Formula	Space group	System	Theory	Remark	Result
C15H16N5O3	P-1, #2	-	r2SCAN+rVV10	-	occupation n_2p per C atom 2.6; occupied C 2p band centre relative to the VBM -5.78 eV; occupation n_1s per H atom 0.6; occupied H 1s band centre relative to the VBM -6.48 eV; occupation n_2p per O atom 4.7; occupied O 2p band centre relative to the VBM -4.97 eV
Sn0.5Si0.3Ge0.2O2 glass	-	-	r2SCAN+rVV10	a learned potential made the glass	specific mass 4.74 g/cm³
UHBr2	P6_3/mmc, #194	-	r2SCAN+rVV10 shifted to the HSE06 gap	-	zero-frequency electronic refractive index 2.17; ε_∞ 4.73; refractive index at 589 nm 2.38; double refraction at long wavelengths 0.188; birefringence at 589 nm 0.391; direct-transition absorption onset at α = 1 × 10⁴ cm⁻¹ 2.24 eV
Sr3Mn2TaO9	P-3m1	-	r2SCAN+U	-	formation enthalpy -2.91 eV atom⁻¹
LaB2C2	P4/mbm	(100) surface, ending in half a plane of La over B	r²SCAN	-	work function φ 1.79 eV
β-Ga2O3	C2/m, #12	(F_O–Cl_O) defect complex	HSE	the host may rearrange around Cl_O–F_O(0); at or just beyond a band edge in HSE06	(2+/0) thermodynamic transition level above the valence band edge 4.30 eV; (2+/0) thermodynamic transition level below the conduction band edge -0.12 eV
InSb	-	biaxially strained by +1.6% in the (110) plane, cell otherwise fixed	LDA	-	E_strain 5.452 meV/atom; mean biaxial stress (tension positive) 1.641 GPa
Magnéli phase V5O9	P-1, #2	-	HSE	-	bulk modulus K at the HSE06 level 193.2 GPa; elastic shear modulus μ at the HSE06 level 95 GPa; Young's modulus calculated with HSE06 246 GPa